DFT results

formula; symmetry; case; method; remark; result
cubic CaHg3F8; Pm-3m; -; mBJ; doubtful; hole effective mass (harmonic mean over directions) 3.247 m₀
rhombohedral YAuO2; R-3m; -; r²SCAN+D3(BJ); -; hole effective mass (harmonic mean over directions) 0.569 m₀
tetragonal CaMgGeSiN4; I-4; superlattice with 1/1 periodicity; r²SCAN; doubtful; hole effective mass (harmonic mean over directions) 1.363 m₀
hexagonal Mg3S2Te; P6_3mc; -; GGA-PBEsol; -; "hole effective mass (harmonic mean over directions) 0.482 m₀; isotropic shear modulus μ (Hill approximation) 14.52 GPa; Young's modulus (Voigt–Reuss–Hill average) 39.56 GPa; elastic constant C11 71.13 GPa; elastic constant C12 40.15 GPa"
monoclinic ScGaAl2N4; Pm; -; mBJ; -; hole effective mass (harmonic mean over directions) 2.886 m₀
LiH4PCO3; P21/c; +2.4% uniaxial strain along [010]; rVV10; doubtful; hole effective mass (harmonic mean over directions) 3.949 m₀
rhombohedral COS (carbon oxysulfide); R3m; -; r²SCAN+D3(BJ); -; "hole effective mass (harmonic mean over directions) 3.583 m₀; isotropic shear modulus μ (Hill approximation) 3.98 GPa; Young's modulus (Voigt–Reuss–Hill average) 10.01 GPa; elastic constant C11 10.97 GPa; elastic constant C12 4.67 GPa"
monoclinic Ga2Al3BAs6; Cm; -; LAK; -; hole effective mass (harmonic mean over directions) 0.226 m₀
Ru4As6BiP; Cm; -; r²SCAN; doubtful; hole effective mass (harmonic mean over directions) 0.289 m₀
monoclinic Fr2Na3Cl5; C2/m; -; HLE17; doubtful; hole effective mass (harmonic mean over directions) 4.770 m₀
orthorhombic B4PAs2Sb; Pmm2; -; SCAN+rVV10; -; hole effective mass (harmonic mean over directions) 0.238 m₀
monoclinic Cd2SnSe3S; Cm; -; PBEsol+D3(BJ); doubtful; hole effective mass (harmonic mean over directions) 0.435 m₀
orthorhombic SiI3At; Pmn2_1; at p = 2 GPa; r²SCAN+D3(BJ); -; hole effective mass (harmonic mean over directions) 0.778 m₀
Fr3YF6; I4/m; -; GGA-PBEsol; doubtful: two programs disagree under PBEsol; hole effective mass (harmonic mean over directions) 3.931 m₀
orthorhombic Rb2Au2SeS3; Amm2; -; r²SCAN; doubtful; hole effective mass (harmonic mean over directions) 0.995 m₀
tetragonal Fr2NaH3; I4/mmm; -; LDA+SOC; doubtful; hole effective mass (harmonic mean over directions) 1.948 m₀